Computed values

tantalum zirconium vanadium nitride TaZrV2N4 in Pmm2
functional: MACE-MPA-0 (machine-learned potential)
unit cell volume (Z = 1): 82.57 Å³

Ti2HfIr2CoAlGa in I212121
functional: GGA-PBEsol
cell volume: 468.7 Å³
number of atoms in the cell: 32

uranium copper carbide UCuC2 in P4/nmm
functional: MACE-MPA-0 (machine-learned potential)
unit-cell volume: 92.82 Å³
number of formula units Z: 2

wurtzite MgSe in P63mc
functional: PBE+D3(BJ)
volume of the conventional unit cell (4 atoms): 105.7 Å³

calcium carbide CaC2 in I4/mmm
functional: AM05
conventional cell volume (Z = 2): 93.98 Å³

lutetium silver oxide Lu3AgO6 in P-1
functional: r²SCAN+rVV10
conventional cell volume: 126.5 Å³
number of atoms in the cell: 10

calcium niobium oxide Ca4Nb2O9 in P6_3/m
functional: SevenNet-l3i5 (machine-learned potential)
unit-cell volume (30 atoms): 431.5 Å³

platinum aluminum gallium germanide Pt4AlGa3Ge4 in P-43m
functional: GGA-PBEsol
volume of the conventional unit cell: 210.2 Å³
number of formula units Z: 1
volume per atom: 17.52 Å³

strontium lead sulfide Sr2PbS3 in P-3m1
functional: WC
unit cell volume: 158.4 Å³
number of formula units Z: 1
volume per atom: 26.41 Å³

Ga3NSb2 in I-4m2
functional: r²SCAN
unit-cell volume (12 atoms): 263.3 Å³

vanadium nickel silicide VNi2Si3 in R3m
functional: GGA-PBEsol
cell volume V (hexagonal axes, Z = 3): 236.0 Å³

lead telluride PbTe in P6_3/mmc
functional: GFN1-xTB (tight binding)
volume of the unit cell (4 atoms): 120.5 Å³

Ba2IrAu intermetallic in P2_1/m
functional: r²SCAN
unit cell volume: 260.5 Å³
number of formula units Z: 2
volume per atom: 32.56 Å³

gallium chloride GaCl2 in Pnna
functional: r²SCAN+rVV10
unit cell volume (24 atoms): 630.2 Å³

zinc-blende BeO
functional: GGA-PBEsol
unit-cell volume (Z = 4): 54.94 Å³

M'-YTaO4 in P2/c
functional: GGA-PBE
conventional cell volume (Z = 2): 151.2 Å³

lead tin cadmium telluride Pb3Sn2CdTe6 in C2/m
functional: r²SCAN
unit cell volume: 789.0 Å³
number of atoms in the cell: 24

LiCaP in P63/mmc
functional: MACE-MPA-0 (machine-learned potential)
unit cell volume (Z = 2): 115.9 Å³

sodium titanium oxide Na2Ti6O13 in C2/m
functional: r²SCAN
volume of the conventional unit cell (Z = 2): 514.5 Å³

Fe3Co2Si5 in P212121
functional: r²SCAN
unit cell volume: 430.0 Å³
number of formula units Z: 4

strontium gallium niobium oxide Sr2GaNbO6 in C2/m
functional: r²SCAN
cell volume (Z = 2): 245.2 Å³

titanium tin carbide Ti3SnC in Pm-3m
functional: LAK
unit-cell volume: 78.16 Å³
number of atoms in the cell: 5

RhPdNi2Ge2 in P4mm
functional: LDA
unit-cell volume: 76.54 Å³
number of atoms in the cell: 6

SnSi5C2 in P-42m
functional: PET-OMat-S (machine-learned potential)
unit-cell volume: 128.3 Å³
number of formula units Z: 1